First-principles data

Formula & Space group & Method & Result \\
\hline
K3La3Se8U & R-3m & r2SCAN+rVV10 & VB1–VB2 splitting in the spin channel of the VBM 0.03 eV \\
tetragonal BaCuBr$_{4}$ & I$\bar{4}$m2, no. 119 & r2SCAN+rVV10 & VB1–VB2 splitting in the spin channel of the VBM 0.23 eV \\
Fe10OF19 & Amm2 & r2SCAN+U & VB1–VB2 splitting in the spin channel of the VBM 0.00 eV; absolute energy difference between the majority- and minority-spin VBMs 0.32 eV \\
trigonal Tl$_{3}$Mn$_{2}$SnF$_{9}$ & P$\bar{3}$m1, no. 164 & r2SCAN+U & VB1–VB2 splitting in the spin channel of the VBM 0.62 eV \\
monoclinic SrVSi$_{2}$O$_{6}$ & C2/c, no. 15 & r2SCAN+U & VB1–VB2 splitting in the spin channel of the VBM 0.00 eV \\
Ag2NiScF7 & Imm2 & r2SCAN+U & VB1–VB2 splitting in the spin channel of the VBM 0.00 eV \\
Li6TiI8 & R-3m & r2SCAN+U+rVV10 & VB1–VB2 splitting in the spin channel of the VBM 0.00 eV \\
monoclinic CrPaO$_{5}$ & C2, no. 5 & r2SCAN & VB1–VB2 splitting in the spin channel of the VBM 0.06 eV \\